zirconium phosphate sulfate (Pc); the Bethe-Salpeter equation (on r2SCAN's bands, from G0W0's gap); calculated first bright exciton energy (based on the G0W0 gap) 6.48 eV